We ran r2SCAN+U+rVV10 on SnMoO2 [P2/c] and found that its V(300 K) is 15.12 Å^3/atom, its ρ(300 K) is 6.77 g cm⁻³, its static bulk modulus B_0 is 121 GPa, its K(T = 0 K) is 119 GPa, its K(T = 300 K) is 118 GPa and its isobaric heat capacity at room temperature is 83.6 J/(mol K). When Pa2BeB10 [Cmmm] is calculated with r2SCAN, harmonic, the r2SCAN first phonon gap ω_top/ω_bottom (no gap = 1) is 1.88, the r2SCAN-calculated energy of zero-point motion is 105.7 meV per atom and the vib. entropy (298 K, r2SCAN) is 161 J/(mol K). We ran r²SCAN on BaNiN [Pnma] and found that its energy above the convex hull is 0.0 meV per atom, its energy of cohesion is 4.42 eV per atom, its density of states at the Fermi energy is 0.12 per eV per atom, its unenhanced Sommerfeld coefficient γ is 0.81 mJ/(mol K²) and its D_calc is 5.86 g cm⁻³. When Ni6ZnAl3 [P21/m] is calculated with r²SCAN, the energy above the convex hull is 36 meV per atom, the energy of cohesion is 4.48 eV per atom, the density of states at the Fermi energy is 0.45 per eV per atom, the unenhanced Sommerfeld coefficient γ is 10.7 mJ/(mol K²) and the D_calc is 7.25 g cm⁻³. When LaRhZnSi2 [I-4m2] is calculated with r²SCAN, the energy above the convex hull is 34 meV per atom, the energy of cohesion is 4.83 eV per atom, the density of states at the Fermi energy is 0.44 per eV per atom, the unenhanced Sommerfeld coefficient γ is 5.15 mJ/(mol K²) and the D_calc is 6.77 g cm⁻³. We ran r²SCAN on La3Al5O12 [Ia-3d] and found that its 50 K vibrational entropy is 14 J/(mol K), its 100 K vibrational entropy is 62 J/(mol K), its 200 K vibrational entropy is 194 J/(mol K), its 298 K vibrational entropy is 320 J/(mol K), its 600 K vibrational entropy is 610 J/(mol K) and its 1000 K vibrational entropy is 852 J/(mol K). We ran PBEsol+DMFT on Ti2Al3 [Fdd2] and found that its electronic specific heat coefficient C_el/T is 7.680 mJ/(mol K²). We ran r2SCAN+U on Ca5MnO6 [C2/m] and found that its heat capacity at constant volume (50 K) is 24 J/(mol K), its heat capacity at constant volume (100 K) is 101 J/(mol K), its heat capacity at constant volume (200 K) is 209 J/(mol K), its heat capacity at constant volume (298 K) is 252 J/(mol K), its heat capacity at constant volume (600 K) is 286 J/(mol K) and its heat capacity at constant volume (1000 K) is 294 J/(mol K). We ran r²SCAN on Sc3GaO [Pm-3m] and found that its energy above the convex hull is 0.0 meV per atom, its energy of cohesion is 5.19 eV per atom, its density of states at the Fermi energy is 0.58 per eV per atom, its unenhanced Sommerfeld coefficient γ is 6.90 mJ/(mol K²) and its D_calc is 4.49 g cm⁻³. We ran r²SCAN on Ti9Se2 [Pbam] and found that its energy above the convex hull is 8 meV per atom, its energy of cohesion is 4.80 eV per atom, its density of states at the Fermi energy is 0.79 per eV per atom, its unenhanced Sommerfeld coefficient γ is 20.6 mJ/(mol K²) and its D_calc is 5.33 g cm⁻³. When CsHgFe2Cl8 [C2] is calculated with r2SCAN+U+rVV10, the energy above the convex hull is 95 meV per atom, the density of states at the Fermi energy is 0.47 per eV per atom, the unenhanced Sommerfeld coefficient γ is 13.3 mJ/(mol K²), the D_calc is 3.47 g cm⁻³ and the energy of formation including the spin-orbit interaction is -1.175 eV per atom. In the lab, Be2SiO4 (phenacite, R-3) shows a linear thermal expansion coefficient of 6.36 10⁻⁶/K (298 to 1273 K), a Grüneisen parameter of 1.02 (high-temperature limit, thermal expansion), a bulk modulus of 212.8 GPa (single crystal, 298 K, adiabatic) and a heat capacity of 22.84 cal/(mol K) (298 K). When Be2SiO4 [I-42d] is calculated with first-order quasi-harmonic phonons in HSE06 (with r2SCAN's k-mesh correction), the orientationally averaged CLTE at room temperature calculated with HSE06 is 3.7 10⁻⁶/K, the mean linear thermal expansion coefficient from 300 to 1000 K calculated with HSE06 is 6.3 10⁻⁶/K, the average Grüneisen parameter at room temperature (HSE06) is 0.79, the (∂P/∂T)_V at room temperature (HSE06) is 2.21 MPa/K, the Reuss bulk modulus B_R at room temperature (HSE06) is 197.5 GPa and the constant-pressure heat capacity C_p at room temperature (HSE06) is 96.6 J/(mol K). When K2ZnTe2 [Ibam] is calculated with r2SCAN+rVV10, the heat capacity at constant volume (50 K) is 65.5 J/(mol K), the heat capacity at constant volume (100 K) is 102.5 J/(mol K), the heat capacity at constant volume (200 K) is 118.5 J/(mol K), the heat capacity at constant volume (298 K) is 122.0 J/(mol K), the heat capacity at constant volume (600 K) is 124.0 J/(mol K) and the heat capacity at constant volume (1000 K) is 124.5 J/(mol K). When Sr2GaSiP [P21/m] is calculated with r2SCAN+rVV10, the 50 K vibrational entropy is 22.0 J/(mol K), the 100 K vibrational entropy is 64.0 J/(mol K), the 200 K vibrational entropy is 130.5 J/(mol K), the 298 K vibrational entropy is 175.5 J/(mol K), the 600 K vibrational entropy is 259.5 J/(mol K) and the 1000 K vibrational entropy is 322.5 J/(mol K). We ran r²SCAN on Ni7GaBi2As2 [I4/mmm] and found that its energy above the convex hull is 68 meV per atom, its energy of cohesion is 3.97 eV per atom, its density of states at the Fermi energy is 0.37 per eV per atom, its unenhanced Sommerfeld coefficient γ is 10.6 mJ/(mol K²), its D_calc is 9.21 g cm⁻³ and its energy of formation including the spin-orbit interaction is -0.144 eV per atom. We ran PBEsol+DMFT on rhombohedral perovskite LaCuO3 (-0.5% biaxial strain in the (0001) plane) and found that its electronic specific heat coefficient C_el/T is 3.635 mJ/(mol K²). We ran r2SCAN+U on BaMn3Cr4O12 [Im-3] and found that its energy above the convex hull is 54 meV per atom, its density of states at the Fermi energy is 0.42 per eV per atom, its unenhanced Sommerfeld coefficient γ is 19.8 mJ/(mol K²) and its D_calc is 5.68 g cm⁻³. We ran r²SCAN on Ca2Cu3O5 [Cmmm] and found that its heat capacity at constant volume (50 K) is 29 J/(mol K), its heat capacity at constant volume (100 K) is 94 J/(mol K), its heat capacity at constant volume (200 K) is 172 J/(mol K), its heat capacity at constant volume (298 K) is 206 J/(mol K), its heat capacity at constant volume (600 K) is 237 J/(mol K) and its heat capacity at constant volume (1000 K) is 245 J/(mol K). We ran r2SCAN+rVV10 on ordered HgTe0.25Se0.75 [Pmn21] and found that its energy above the convex hull is 27 meV per atom, its energy of cohesion is 1.90 eV per atom, its density of states at the Fermi energy is 0.005 per eV per atom, its unenhanced Sommerfeld coefficient γ is 0.026 mJ/(mol K²), its D_calc is 7.97 g cm⁻³ and its energy of formation including the spin-orbit interaction is -0.217 eV per atom. When Cu (Fm-3m) is measured, the linear thermal expansion coefficient is 16 10⁻⁶/K, the linear thermal expansion coefficient is 16.8 10⁻⁶/K (hard-drawn) and the heat capacity is 24.5 J/(mol K) (300 K). When Cu (cubic, Fm-3m) is measured, the linear thermal expansion coefficient is 17 10⁻⁶/K (298 K). When Cu (phase not stated) is measured, the Grüneisen parameter is 2 (normal density). When 9R Cu is calculated with PET-OMAD-S (machine-learned potential), the lowest optical-branch frequency at the BZ center (negative for an imaginary mode) is 92.64 cm^-1, the isotropically averaged linear thermal expansion coefficient (TEC) at room temperature is 15.62 10⁻⁶/K, the in-plane (⊥ c) coefficient of linear thermal expansion at room temperature is 14.96 10⁻⁶/K, the linear thermal expansion coefficient parallel to the c axis at room temperature is 16.95 10⁻⁶/K, the heat-capacity-weighted average of the mode Grüneisen parameters at room temperature is 2.066 and the molar heat capacity at constant pressure and 300 K is 24.20 J/(mol K). We ran r2SCAN+rVV10 on K2IrBr2Cl4 [I4/mmm] and found that its energy above the convex hull is 7 meV per atom, its energy of cohesion is 3.31 eV per atom, its density of states at the Fermi energy is 0.55 per eV per atom, its unenhanced Sommerfeld coefficient γ is 11.70 mJ/(mol K²), its D_calc is 4.03 g cm⁻³ and its energy of formation including the spin-orbit interaction is -1.362 eV per atom. We ran r2SCAN+DMFT at 600 K with a fixed double counting on La2VCo16 [R3m] and found that its magnetic-ion character at the poorer band edge in DMFT, set to 0 if gapless or if a wide band determines the gap is 0.00 % and its electronic heat capacity coefficient by DMFT is 194 mJ/(mol K²). When Ba3Sc2O5Te [P4/mmm] is calculated with r2SCAN, harmonic, at constant volume, the molar heat capacity at constant volume at 298 K (harmonic, r²SCAN) is 238 J/(mol K). We ran PBEsol+DMFT on TaMo3S7Se [Cm] and found that its electronic specific heat coefficient C_el/T is 6.36 mJ/(mol K²).